Simulation summary

ordered Ga0.125Al0.875N (Cm), temperature: 600 K
functional: DFT-r2SCAN
κ_ph ∥ a: 49 W/m·K
κ_L along b: 58 W/m·K
lattice thermal conductivity along [001]: 54 W/m·K

AgPd (P-6m2)
functional: DFT-r2SCAN
remark: metallic, and in good metals electrons carry most of the heat
Wiedemann–Franz estimate of κ_e at room temperature: 210 W/m·K
Pugh's ductility index (B/G): 3.10
longitudinal elastic wave velocity (v_l): 4.27 km s⁻¹
transverse wave speed c_T: 2.03 km s⁻¹
average speed of sound: 2.28 km s⁻¹
Debye temperature θ_D: 269 K
minimal lattice thermal conductivity (k_min): 0.73 W/m·K

RuPdCl6 (C2/m)
functional: r²SCAN+rVV10 shifted to the HSE06 gap
refractive index at 589 nm in a direction 5° from the b axis: 2.50
index of refraction at 589 nm for light polarized 3° from the c-axis: 2.65
n (λ = 589 nm, E nearly ⊥ bc): 2.97

Sr2ZrO4 (Pbam)
functional: DFT-r2SCAN
elastic tensor component C44: 74.7 GPa
elastic tensor component C55: 44.5 GPa
elastic tensor component C66: 68.7 GPa

ThAsI (Pnma)
functional: r²SCAN+rVV10
magnetic moment: 0.0 μ_B/atom

Pb2La4O (I4/mmm), uniaxially strained by -3.6% along [100]
functional: DFT-HSE06
average DOS within approximately ±0.2 eV of the Fermi level: 0.736 states/eV per atom

W2N (P63/mmc)
functional: RPA on RPBE's orbitals, for r²SCAN+rVV10's lowest face
surface energy in the random phase approximation: 2.81 J m⁻²

IrNi (Pm-3m)
functional: DFT-r2SCAN
formation energy from the elements: 0.1 eV per atom

TaVPd4 (Pmmm)
functional: DFT-r2SCAN
ω_p: 3.00 eV
rms band velocity at the Fermi level: 2.95 ×10⁵ m/s
ρλ: 18.5 ×10⁻¹⁶ Ω m²
minimum unscreened plasma frequency: 2.49 eV
ω_p,max: 3.47 eV
ρλ product along the best axis: 14.7 ×10⁻¹⁶ Ω m²

CoMnNbHf (F-43m)
functional: DFT-r2SCAN
formation energy from the elements: -0.1 eV per atom

NiFeO5P (Pnma)
functional: r²SCAN+U
frequency of the highest phonon mode: 1183 1/cm
highest LO phonon frequency at Γ: 1183 1/cm
phonon band center: 456 1/cm
first-moment Debye temperature: 874 K
largest gap in the phonon spectrum: 305 1/cm
E_ZPE: 84.7 meV per atom

Ac2CoSi3 (Fmmm)
functional: DFT-r2SCAN
magnetic moment: 0.0 μ_B/atom

RhNiSr2 (R3m)
functional: r²SCAN+rVV10
ω_p: 2.81 eV
rms band velocity at the Fermi level: 2.79 ×10⁵ m/s
ρλ: 21.5 ×10⁻¹⁶ Ω m²
minimum unscreened plasma frequency: 2.21 eV
ω_p,max: 3.06 eV
ρλ product along the best axis: 16.2 ×10⁻¹⁶ Ω m²

Sc2Ir5Sb (Pbam)
functional: DFT-r2SCAN
volume-specific absorption cross-section σ_abs/V of a small sphere in H₂O (400–700 nm): 8.2 μm²/μm³
volume-specific absorption cross-section σ_abs/V of a small sphere in H₂O (700–1350 nm): 3.2 μm²/μm³

Cu2ZnSiS4 (Pmn21), Si on Zn's site
functional: r²SCAN with HSE06 band edges
number of unpaired electrons in the +2 charge state: 0.00
number of unpaired electrons in the +1 charge state: 1
number of unpaired electrons in the 0 charge state: 0.00
number of unpaired electrons in the -1 charge state: 1
number of unpaired electrons in the -2 charge state: 0.00

NpCa2Cs2S6 (C2/m)
functional: r²SCAN+rVV10
formation energy from the elements: -1.8 eV per atom

NpFr3F7 (Cm)
functional: r²SCAN+U
Bader volume averaged over Fr sites: 41.7 Å3
Bader volume averaged over Np sites: 16.4 Å3
Bader volume averaged over F sites: 17.3 Å3

Ta2CoRa3O9 (P-3m1)
functional: r²SCAN+U
magnetic moment: 0.0 μ_B/atom

ScZn2CsBr8 (R-3)
functional: r²SCAN+rVV10
E_hull: 39 meV per atom
E_coh: 3.18 eV per atom
crystal density: 4.33 g/cc

C13H11N3O2S (P-1)
functional: r²SCAN+rVV10
E_hull: 292 meV per atom
E_coh: 5.03 eV per atom
crystal density: 1.54 g/cc

ScIr3Si7 (R-3c), (10-11) surface, ending in IrSi over Sc and, on the other side, ending in Si over Si, IrSi and Si
functional: DFT-r2SCAN
averaged surface energy E_surf: 1.84 J m⁻²
half the trace of the mean surface stress tensor (tensile positive): 1.6 N/m

GaHg2CuS4 (I-4), nitrogen replacing sulfur, Δμ at the growth limit of lowest defect ΔH_f
functional: r²SCAN with HSE06 band edges
energy of defect formation with the Fermi level at the gap centre: 3.40 eV

MgIn4Sn (P-6m2)
functional: DFT-r2SCAN
N_5s(E_F) of In in states/(eV·In atom): 0.13
N_5p(E_F) of In in states/(eV·In atom): 0.32
N_5s(E_F) of Sn in states/(eV·Sn atom): 0.071
N_5p(E_F) of Sn in states/(eV·Sn atom): 0.51

ilmenite-type manganese metastannate, temperature: 600 K
functional: r²SCAN+U
phonon frequency below which 50% of the heat is carried: 64 1/cm
phonon frequency below which 90% of the heat is carried: 179 1/cm

Hf3Si2 (P4/mbm)
functional: DFT-r2SCAN
α_a (300 K): 6.6 10⁻⁶/K
linear thermal expansion coefficient α_b at room temperature: 6.6 10⁻⁶/K
axial thermal expansivity α_c at room temperature: 7.9 10⁻⁶/K

ordered MgSn0.5Si0.5N2 (I-42m), uniaxially strained by +1% along [001]
functional: DFT-r2SCAN
strong optical absorption onset E_onset at 10 μm⁻¹: 3.859 eV
reflectance R at λ = 589 nm: 16.31 %
refractive index at a wavelength of 589 nm: 2.355
imaginary refractive index (589 nm): 0.000
refractive index at a wavelength of 193 nm: 2.282
imaginary refractive index (193 nm): 1.028

Cu2ZnGeSe4 (CZGSe) (I-4)
functional: DFT-r2SCAN
electron effective mass: 0.08 m_0

MgCaOS (Pca21)
functional: DFT-r2SCAN
shear modulus μ: 42.3 GPa
Young modulus: 107 GPa
Poisson's ratio: 0.26
crystal density: 2.59 g/cc
B: 75.4 GPa
elastic anisotropy index Aᵁ: 0.23

Au2K3Br (P4/mmm)
functional: MACE-MPA-0 (machine-learned potential)
shear modulus (VRH average): 9.87 GPa
modulus of elasticity (Hill average): 23.91 GPa
elastic constant C11: 29.34 GPa
elastic constant C12: 6.29 GPa
elastic constant C13: 6.37 GPa
elastic constant C33: 27.23 GPa

AgCuNi2Sc4 (R-3m)
functional: DFT-r2SCAN
elastic tensor component C11: 155 GPa
elastic tensor component C12: 81.1 GPa
elastic tensor component C13: 77.9 GPa
elastic tensor component C33: 154 GPa
elastic tensor component C44: 36.4 GPa
elastic tensor component C14: -2.7 GPa

Pa2O4Te (R-3m)
functional: DFT-r2SCAN
Bader volume averaged over Pa sites: 15.8 Å3
Bader volume averaged over O sites: 10.7 Å3
Bader volume averaged over Te sites: 32.9 Å3

In4AsP3 (P-43m), P vacancy, in the growth that favours it most
functional: r²SCAN+rVV10 with HSE06 band edges
energy of defect formation with the Fermi level at the gap centre: 1.87 eV